First-principles data

1. hexagonal W2IrN (space group P-6m2, #187): r2SCAN magnetic moment per formula unit 0.00 μB
2. trigonal SrPbSn (space group P-3m1, #164): r2SCAN+rVV10 total spin moment 0.00 μB/formula unit
3. FeCl2F6 (space group R-3): MN12-SX (remark: another spin order may be lower) magnetic moment 2.00 μB per formula unit
4. tetragonal MgSO4 (space group I-4, #82): HSE06 total magnetic moment per formula unit 0.00 μB